{"formula": "Sr2Pt3Al4Si", "sg": "P-4m2", "xc": "r²SCAN", "plasma frequency ωp [eV]": 4.83, "rms electron group velocity at EF [×10⁵ m/s]": 6.07, "resistivity–mean free path product (ρλ) [×10⁻¹⁶ Ω m²]": 13.6, "smallest principal plasma frequency [eV]": 2.25, "maximum Drude plasma frequency [eV]": 5.70, "ρλ along the most favorable axis [×10⁻¹⁶ Ω m²]": 9.91}
{"formula": "Sc6Rh2Sn", "sg": "Immm", "xc": "r²SCAN", "plasma frequency ωp [eV]": 1.53, "rms electron group velocity at EF [×10⁵ m/s]": 1.71, "resistivity–mean free path product (ρλ) [×10⁻¹⁶ Ω m²]": 40.3, "smallest principal plasma frequency [eV]": 1.51, "maximum Drude plasma frequency [eV]": 1.55, "ρλ along the most favorable axis [×10⁻¹⁶ Ω m²]": 36.2}
{"formula": "Y5Si2Sb", "sg": "I4/mcm", "xc": "r²SCAN", "plasma frequency ωp [eV]": 1.91, "rms electron group velocity at EF [×10⁵ m/s]": 2.29, "resistivity–mean free path product (ρλ) [×10⁻¹⁶ Ω m²]": 33.0, "smallest principal plasma frequency [eV]": 1.84, "maximum Drude plasma frequency [eV]": 2.05, "ρλ along the most favorable axis [×10⁻¹⁶ Ω m²]": 28.5}
{"formula": "PuRh2Si2", "sg": "I4/mmm", "xc": "r²SCAN", "plasma frequency ωp [eV]": 1.81, "rms electron group velocity at EF [×10⁵ m/s]": 1.94, "resistivity–mean free path product (ρλ) [×10⁻¹⁶ Ω m²]": 33.3, "smallest principal plasma frequency [eV]": 1.77, "maximum Drude plasma frequency [eV]": 1.88, "ρλ along the most favorable axis [×10⁻¹⁶ Ω m²]": 31.5}